Simulation summary

Within PBEsol+DMFT, the (100) surface plane of CsCo₂P₂ in #139 (d_slab = 12.7 Å) is found to have a Sommerfeld parameter γ of 16.095 mJ/(mol K²).